Computed values

| Compound | Symmetry | Theory | Result |
|---|---|---|---|
| As2 Cr1 Cs1 Te7 | C2 | DFT (PBE) | conventional cell volume (22 atoms) 923.9 Å³; volume per atom 41.99 Å³ |
| C2H7NO2S | P2_1/c | r2SCAN+rVV10 | cell volume 464.9 Å³; number of formula units Z 4; volume per atom 8.940 Å³ |
| Mo2 Ni1 W1 | I4/mmm | OFR2 | cell volume V (Z = 2) 115.0 Å³ |
| Al1 Ga2 N4 Sc1 | Cmmm | PET-MAD-S 1.6 (machine-learned potential) | unit cell volume 152.9 Å³; number of formula units Z 2 |
| Tl-2212 (Tl2Ba2CaCu2O8) | - | r2SCAN+U | volume of the unit cell (Z = 2) 446.4 Å³ |
| Cd3 S1 Se3 Zn1 | Pm | DFT (PBE) | cell volume V 217.9 Å³; number of formula units Z 1 |
| H4 Zr1 | C2/c | DFT-LDA | volume of the conventional unit cell 1917 Å³; number of atoms in the cell 20; volume per atom 95.85 Å³ |
| Cd1 H5 Na3 | I4/mcm | r2SCAN meta-GGA | cell volume V (36 atoms) 491.1 Å³ |
| Zr3CoZn | C2/m | r2SCAN meta-GGA | volume of the conventional unit cell 381.8 Å³; number of formula units Z 4; volume per atom 19.09 Å³ |
| (H3O)2C2O2N8 | C2/m | r2SCAN+rVV10 | conventional cell volume 342.4 Å³; number of atoms in the cell 40 |
| As2 K4 P1 Pb4 Sb1 | Cm | DFT (PBEsol) | unit cell volume 794.3 Å³; number of atoms in the cell 24; volume per atom 33.10 Å³ |
| Li1 Mn3 O12 P3 | C2/c | r2SCAN+U | unit cell volume (Z = 4) 862.6 Å³; volume per atom 11.35 Å³ |
| Ag1 Bi1 O2 | P2_1/m | HSE06 hybrid DFT | cell volume (Z = 2) 148.3 Å³ |
| Al4 Mo2 Sc1 | I4/mmm | WC | unit cell volume (Z = 2) 228.6 Å³ |
| P1 S4 Zr3 | R-3m | r2SCAN meta-GGA | unit cell volume (hexagonal axes) 537.4 Å³; number of formula units Z 3; volume per atom 22.39 Å³ |
| B4 Mg1 Y1 | Cmmm | r2SCAN meta-GGA | unit cell volume 259.2 Å³; number of atoms in the cell 24 |